With r2SCAN+rVV10, we obtain for orthorhombic La$_4$IrTe$_3$ (Cmmm) an energy above hull of 35 meV/atom, a cohesive energy of 5.56 eV/atom, a states at Fermi level of 0.78 per eV per atom, an unenhanced Sommerfeld coefficient of 14.72 mJ/(mol K²), a density of 7.23 g/cm³ and a formation energy with spin-orbit coupling of -1.551 eV/atom.